First-principles data

MACE-MPA-0 (machine-learned potential) predicts that neutral V_O in CdO (F-43m) (O-rich limit, 32-atom supercell) has a defect formation enthalpy ΔHf of 2.6 eV.
LDA predicts that neutral I_Cl in ordered CsCl0.5I0.5 (R-3m) (28 atoms per supercell, pure elements as reference) has a defect formation enthalpy ΔHf of 0.7 eV.
PBE+D3(BJ) gives neutral V_S (next to 1 Si and 2 Sn) in S2Se2SiSn (Pm) (24 atoms per supercell, pure elements as reference) a defect formation enthalpy ΔHf of 1.6 eV.
PBEsol predicts that neutral H_i in CuPSiZr (P4/nmm) (32 atoms per supercell, pure elements as reference) has a defect formation enthalpy ΔHf of 0.8 eV.
SevenNet-0 (machine-learned potential) gives neutral N_i in AlB2N3 (Cmc2_1) (48 atoms per supercell, pure elements as reference) a defect formation enthalpy ΔHf of 3.0 eV.
PET-OMat-S (machine-learned potential) predicts that a neutral Ge-on-Si antisite (site 2 of 5) in Sn4Ge3Si5 (Cm) (36-atom cell, from the pure elements) has a defect formation enthalpy ΔHf of -0.2 eV.
r²SCAN+rVV10 gives neutral V_Hf (8-fold site) in Hf2O8SiSn (I-4m2) (24 atoms per supercell, pure elements as reference) a defect formation enthalpy ΔHf of 19.4 eV.
LDA gives neutral V_Sb (site 2 of 5) in ordered Ga0.4Al0.6Sb (Cm) (30 atoms per supercell, pure elements as reference) a defect formation enthalpy ΔHf of 3.3 eV.
MACE-MPA-0+D3(BJ) (machine-learned potential) gives a neutral Li interstitial in ε-FeSi (P213) (32-atom cell, Si-rich) a defect formation enthalpy ΔHf of 3.2 eV.
PBE predicts that a neutral S vacancy in MgSn2SSe2 (P-3m1) (24-atom cell, from the pure elements) has a defect formation enthalpy ΔHf of 1.9 eV.
MACE-MPA-0 (machine-learned potential) gives neutral V_Cl in a sheet of CdCl2 (in-plane biaxial strain ε = +0.8%, 36-atom cell, Cl-rich limit) a defect formation enthalpy ΔHf of 2.7 eV.
SevenNet-l3i5+D3(BJ) (machine-learned potential) predicts that a neutral Zr vacancy (site 1 of 2) in Zr2GeSiO8 (I-4) (24-atom cell, from the pure elements) has a defect formation enthalpy ΔHf of 16.6 eV.
PET-OMat-S (machine-learned potential) gives neutral Te_Bi in a sheet of Bi2GeTe4 (28-atom simulation cell, biaxially strained in-plane by +1%, relative to the pure elements) a defect formation enthalpy ΔHf of 1.1 eV.
PET-OMat-S (machine-learned potential) gives neutral V_Sn in NiAs-type CuSn (Cu-rich limit, 32-atom supercell) a defect formation enthalpy ΔHf of 1.2 eV.
PBE gives neutral Br_i in BrHSr (P4/nmm) (24 atoms per supercell, pure elements as reference) (remark: doubtful: it includes the strain energy of another functional's geometry) a defect formation enthalpy ΔHf of 1.0 eV.
LDA predicts that neutral Si_i in CaF2-type NiSi2 (Si-rich limit, 24-atom supercell) has a defect formation enthalpy ΔHf of 4.3 eV.
PBEsol predicts that neutral V_Ag (site 2 of 2) in Ag2AlGaSe4 (I-4) (32 atoms per supercell, pure elements as reference) has a defect formation enthalpy ΔHf of 0.8 eV.
MACE-MPA-0 (machine-learned potential) gives neutral V_La in ThCr2Si2-type Co2LaP2 (25 atoms per supercell, pure elements as reference) a defect formation enthalpy ΔHf of 3.7 eV.
PBEsol predicts that neutral V_Pb (8-fold site) in Pb2Rh3Se2 (R-3m) (28 atoms per supercell, pure elements as reference) has a defect formation enthalpy ΔHf of 2.5 eV.
PBEsol gives neutral Sb_Al in Al2InSb3 (I-4m2) (30 atoms per supercell, pure elements as reference) (remark: doubtful) a defect formation enthalpy ΔHf of 1.4 eV.
PBE predicts that neutral V_Sc in rock-salt NSc (Fm-3m) (N-rich limit, 32-atom supercell) has a defect formation enthalpy ΔHf of 5.3 eV.
PET-OMat-S (machine-learned potential) gives neutral Sc_Ga in AlGaO6Sc2 (R3) (40 atoms per supercell, pure elements as reference) a defect formation enthalpy ΔHf of -4.1 eV.
PBE+D3(BJ) predicts that neutral Si_C in CGeSi2 (P-4m2) (32 atoms per supercell, pure elements as reference) (remark: doubtful: it includes the strain energy of another functional's geometry) has a defect formation enthalpy ΔHf of -0.4 eV.
PBE gives neutral V_Pt in Al3Pt2 (P-3m1) (Al-rich limit, 45-atom supercell) a defect formation enthalpy ΔHf of 0.6 eV.
WC predicts that neutral Se_S in GeSSe (C2) (36 atoms per supercell, pure elements as reference) (remark: doubtful: it includes the strain energy of another functional's geometry) has a defect formation enthalpy ΔHf of 0.3 eV.
MACE-MPA-0+D3(BJ) (machine-learned potential) gives neutral V_Ga in tetragonal AgGaS2 (32 atoms per supercell, pure elements as reference) a defect formation enthalpy ΔHf of 4.2 eV.
SevenNet-0 (machine-learned potential) gives a neutral S vacancy (site 2 of 8) in SnHfNb2S8 (P3m1) (48-atom cell, from the pure elements) (remark: doubtful: it includes the strain energy of another functional's geometry) a defect formation enthalpy ΔHf of 2.8 eV.
PBE+D3 gives neutral V_In in AlInO3 (R3m) (35 atoms per supercell, pure elements as reference) (remark: doubtful: it includes the strain energy of another functional's geometry) a defect formation enthalpy ΔHf of 7.7 eV.
r²SCAN gives neutral v_O in BaO11Ta2V2 (R-3m) (O-rich limit) a defect formation enthalpy ΔHf of 4.8 eV.
r²SCAN predicts that a neutral Ru vacancy in MoRu (P-6m2) (36-atom cell, Mo-rich) (remark: doubtful: it includes the strain energy of another functional's geometry) has a defect formation enthalpy ΔHf of 3.0 eV.
PBEsol predicts that neutral V_Sb in Au5Sb (R32) (Au-rich limit, 24-atom supercell) has a defect formation enthalpy ΔHf of 0.9 eV.
r²SCAN predicts that a neutral Li interstitial in MgPbSeTe (R3m) (28-atom cell, from the pure elements) (remark: doubtful) has a defect formation enthalpy ΔHf of 0.1 eV.